Zr3O2 in No. 167; r2SCAN; unscreened Drude plasma energy 1.63 eV; minimum unscreened plasma energy over polarizations 1.45 eV; ħω of the lowest plasmon 14.91 eV; solar absorptance of an opaque sample 46 %; luminous transmittance of a 10 nm thick film 27 %; spectral width of the indefinite-permittivity range 0.00 eV
ScIn2CrO6 in R3; AM05; calculated energy gap 0.48 eV
MgNiCo2O6 in P-1; r2SCAN+U; electron occupation of the 3d subshell per nickel atom 8.2; nickel 3d band centre (filled states only, valence band top at zero) -2.71 eV; electron occupation of the 3d subshell per cobalt atom 6.9; cobalt 3d band centre (filled states only, valence band top at zero) -3.74 eV; electron occupation of the 2p subshell per oxygen atom 5.0; oxygen 2p band centre (filled states only, valence band top at zero) -3.42 eV
BaRh2SnSb in No. 129; r2SCAN; magnetization M 0.00 Bohr magnetons per atom
SrAl2Si2O8 in No. 147, keeping the BaAl2Si2O8 lattice; HSE06+BSE; binding energy of the lowest Q = 0 exciton 1.009 eV; lowest bright exciton energy 5.512 eV; n_BSE(589 nm) 1.650; vs experiment: unstrained SrAl2Si2O8 (phase not stated): refractive index = 1.586 (at 589 nm, greatest principal value, synthetic fibres, feldspar structure uncertain)
ordered SnTe0.75Se0.25 in No. 65; r2SCAN+rVV10; density of states at the Fermi level 0.011 per eV per atom
Y2Ni2Ir2P3 in No. 119; r2SCAN; V/N 15.8 Å^3/atom
NbSe2IBr in No. 2, Te_{I}, substitution level 1/6; PBEsol; net spin magnetic moment per cell 0.998 μB; largest local magnetic moment (spin contribution) 0.535 μB
Al3PBiSb in No. 156; HSE06; calculated energy gap 0.39 eV
HfSe in P-6m2; BEEF-vdW; softest optical mode frequency at q = 0 (negative if unstable) 204.8 cm-1
ThTl3 in Pm-3m; r2SCAN (remark: metallic, and in good metals electrons carry most of the heat); B/G 2.51; longitudinal wave velocity 2.83 km s⁻¹; transverse acoustic velocity 1.44 km s⁻¹; mean sound velocity vm 1.62 km s⁻¹; Debye temperature 159 K; minimum lattice thermal conductivity 0.35 W/(m K)
K3O4F in No. 139; HSE06; softest optical mode frequency at q = 0 (negative if unstable) 39.35 cm-1
SbI5Cl6 in No. 2; r2SCAN+rVV10; conduction-band effective mass 21° off the ac-plane normal 0.98 m_e; electron effective mass me* at 22° to [1−11] 1.8 m_e; electron effective mass me* at 18° from c 3.4 m_e
SnO2(110) (P42/mnm)/InGaO3(10-12) (P63/mmc) heterostructure; r2SCAN+rVV10 with HSE06 band edges; hole barrier from SnO2 into InGaO3 -0.390 eV; electron barrier from InGaO3 into SnO2 -0.835 eV
K3USi2O8 in P-3m1; r2SCAN+U; in-plane (ab) electron effective mass 3.4 m_e
MoSi3 in No. 11; r2SCAN; mass density 4.98 g/cm3; energy relative to the most stable decomposition products 115 meV/atom; cohesive energy per atom 5.15 eV/atom; density of states at the Fermi level 0.20 per eV per atom